Calculated properties

formula & theory & remark & energy of formation [eV atom⁻¹] \\
\hline
non-crystalline 33.3La2O3·66.7SiO2 & DFT-r2SCAN & a learned potential made the glass & -3.363 \\
non-crystalline Ge35Si20S45 & r²SCAN+D3 & a learned potential made the glass & -0.251 \\
non-crystalline Si0.89Al0.11O1.274N0.448 & DFT-r2SCAN & a learned potential made the glass & -2.343 \\
amorphous Al36Si36Ta28 oxide & DFT-r2SCAN & a learned potential made the glass & -2.975 \\
amorphous Ge32Se44.9S23.1 & r²SCAN+D3 & a learned potential made the glass & -0.217 \\
non-crystalline Ge20As37Te13.8Se29.2 & r²SCAN+D3 & a learned potential made the glass & -0.007 \\
non-crystalline 39.7Al2O3·52.9SiO2·7.4Y2O3 & DFT-r2SCAN & a learned potential made the glass & -3.105 \\